DFT results

Na₃Al₂As₃ in Cmcm, orthorhombic | r2SCAN shifted to the HSE06 gap | calculated onset energy in excess of the band gap Eg: 0.21 eV | lowest photon energy with direct absorption coefficient α_dir ≥ 10 μm⁻¹: 2.78 eV | direct contribution to the absorption coefficient at 589 nm: 0.023 per μm | η_max of an ideal 0.5 μm thick solar cell (direct transitions only): 15.4 %
Ca₅Bi₂As₂ in Cmce, orthorhombic | r2SCAN+rVV10 | 4p-projected electron count per As site in the occupied bands: 4.9 | occupied As 4p band center relative to the Fermi level: -1.66 eV
ordered AgAlTe₀.₅S₁.₅ in C2, monoclinic, nickel on the aluminum site (Ni_Al) | r2SCAN with HSE06 band edges (remark: further charges may be stable) | number of unpaired electrons (q = 0): 3 | number of unpaired electrons (q = -1): 2
half-Heusler TiIrSb in F-43m, cubic, T/K = 300 | DFT-r2SCAN | phonon frequency below which 50% of the heat is carried: 68 1/cm | phonon frequency below which 90% of the heat is carried: 132 1/cm
NaGaSnS4 in I-4 | DFT-r2SCAN | conduction-band effective mass: 0.42 m0
LiNpClF₄ in C2/m, monoclinic | DFT-r2SCAN | nearest-neighbour Li–F distance: 1.82 Å | nearest-neighbour Np–F distance: 2.12 Å | nearest-neighbour Np–Cl distance: 2.74 Å
Hf₃NiZn₂Al₃ in P-62m, hexagonal | DFT-r2SCAN | absolute value of eQV_zz/h at the nickel nucleus: 7.25 MHz | highest NQR transition frequency for Ni: 3.63 MHz | zinc electric field gradient (Vzz): -4.06 ×10²¹ V/m² | electric field gradient asymmetry η at the zinc nucleus: 0.00 | absolute value of eQV_zz/h at the zinc nucleus: 12.0 MHz | highest NQR transition frequency for Zn: 3.59 MHz
Th₂O(PO₄)₂ in Cmce, orthorhombic | DFT-r2SCAN | valence-band separation Ev1 − Ev2: 0.00 eV
Zr₂Ti₃Al in P-62c, hexagonal | DFT-r2SCAN | interband ε2 at 3 eV: 18 | interband ε2 at 5 eV: 7.7
K₃EuSb₂O₆ in P-3m1, trigonal | DFT-HSE06 | calculated Eg: 2.72 eV
ZrReSi₂ in Pbam, orthorhombic | DFT-r2SCAN | N(EF) with SOC: 0.50 per eV per atom
SrPtGe in P2₁3, cubic | DFT-r2SCAN | DOS(EF): 0.18 per eV per atom
MgAgAlSe₃ in Cm, monoclinic | MS0 | conduction-band effective mass: 0.19 m0
X2-Y₂SiO₅ | DFT-r2SCAN | mean αL (1300 K): 7.3 10⁻⁶/K
AlB₂ in P6/mmm, hexagonal | PET-OMat-S (machine-learned potential) | atomic volume: 8.6 Å³/atom
La₂Pt₄AuSn₃ in P-4m2, tetragonal | DFT-r2SCAN | formation energy: -0.89 eV/atom
Bi₃GaSe₆ in Cmc2₁, orthorhombic | r2SCAN shifted to the HSE06 gap with spin–orbit coupling | refractive index in the long-wavelength limit: 4.05 | electronic contribution to the dielectric constant: 16.4 | n at 589 nm: 4.40 | Δn(λ → ∞): 0.238 | birefringence Δn at 589 nm: 0.168 | lowest photon energy with direct absorption coefficient α_dir ≥ 1 μm⁻¹: 1.22 eV
CoMnP₂O₇ in P1, triclinic | r2SCAN+U | highest lattice vibrational frequency: 1219 1/cm | maximum longitudinal phonon frequency at the Gamma point: 1208 1/cm | mean phonon frequency: 479 1/cm | Debye characteristic temperature from the first moment of the phonon spectrum: 920 K | largest phonon band gap: 207 1/cm | zero-point energy (ZPE): 89.2 meV/atom
Pd₈GaBi₂ in C2/m, monoclinic | DFT-r2SCAN | N(EF) with SOC: 0.37 per eV per atom
antiperovskite Mn₃ZnN in Pm-3m, cubic | DFT-r2SCAN | stiffness coefficient c11: 238 GPa | stiffness coefficient c12: 78.9 GPa | stiffness coefficient c44: 78.6 GPa
Pa₃TeBr₇ in P3m1, trigonal | r2SCAN+rVV10 | conduction-band effective mass: 6.90 m0
BaAg₅ in F-43m, cubic | DFT-r2SCAN | lightness (L*): 81 | redness (a*): 3 | CIE b*: 6 | C* (CIELAB color): 6
wurtzite ZnO, under uniaxial strain of +0.5% in the [1-100] direction | PET-OMAD-S+D3(BJ) (machine-learned potential) | softest optical mode frequency at q = 0 (negative if unstable): 82.40 1/cm
LuFe₄Al₈ in I4/mmm, tetragonal, neutral vacant aluminum site (Va_Al) (12-fold site), periodic cell with 26 atoms | PBEsol+DMFT | largest paramagnetic-state d-shell local moment at long times: 1.012 Bohr magnetons | largest instantaneous d-shell magnetic moment: 1.944 Bohr magnetons